MoNiIr intermetallic (P2$_{1}$/m) by r²SCAN → free-carrier plasma energy without interband screening 4.22 eV, minimum unscreened plasma energy over polarizations 3.68 eV, solar absorptance α$_{s}$ (opaque) 35 %, visible light transmittance of a 10 nm film 11 %, spectral width of the hyperbolic regime 0.00 eV, average interband dielectric loss factor ε″ over the 800–2500 nm band 55
sodium scandium vanadium oxide (NaScV$_{2}$O$_{7}$) (C2) by r²SCAN → ΔE$_{hull}$ 0.0 meV per atom, E$_{coh}$ per atom 5.98 eV/atom, crystal density 3.14 g/cm^3
CaTeO$_{4}$ (I4$_{1}$/a) by r²SCAN → electron density-of-states effective mass 0.48 m_0, electron effective density of states (Nc) at 300 K 8.3e+18 per cm³, energy separation to the next conduction band 2.00 eV, m$_{h}$* 6.5 m_0, valence band DOS mass 15 m_0, effective DOS N$_{v}$ (T = 300 K) 1.5e+21 per cm³
potassium copper manganese chloride (K$_{3}$Cu$_{2}$MnCl$_{9}$) (P-3m1) by r2SCAN+U → formation energy -1.51 eV/atom
Ra$_{2}$InO$_{3}$F (P4/nmm) by r2SCAN shifted to the HSE06 gap → ordinary refractive index at 589 nm 1.94, refractive index at 589 nm for light polarized along c 1.93
stannite Cu$_{2}$ZnSnS$_{4}$, +0.75% uniaxial strain along [110] by BEEF-vdW → strain energy 0.255 meV per atom, uniaxial normal stress (compression negative) 0.578 GPa
bismuth scandium oxide (BiScO$_{4}$) (Pca2$_{1}$) by r2SCAN+rVV10 → net spin moment 0.00 Bohr magnetons per atom
Fr4RhO4 (C2/m) by r2SCAN+rVV10 → net spin moment 0.00 Bohr magnetons per atom
Cd4Zn2Se2Te3S (P1) by PBEsol → hole effective mass m$_{h}$* harmonically averaged over directions 0.204 m_0, Hill-averaged shear modulus G$_{H}$ 17.68 GPa, VRH Young's modulus 47.50 GPa, Γ-point frequency of the computational cell's topmost phonon branch 282.6 cm^-1, Cd$_{2}$ZnSeTe$_{2}$–Cd$_{2}$ZnSeS$_{2}$ mixing energy (Cmc21 endmembers as reference) 9.522 meV per atom, polycrystalline Poisson's ratio ν (Hill average) 0.344
BaCo2(PO4)2·H2O (C2) by r2SCAN+U → net spin moment 0.00 Bohr magnetons per atom
Ti$_{3}$Fe$_{8}$In intermetallic (R3m) by r²SCAN → distance between nearest iron atoms 2.41 angstrom, minimum Ti–Fe interatomic distance 2.81 angstrom, minimum Fe–In interatomic distance 2.85 angstrom
barium yttrium indium sulfide (Ba$_{3}$YInS$_{6}$) (R-3c) by r2SCAN and r2SCAN+rVV10 → largest ω$_{LO}$ among the polar modes 313 cm^-1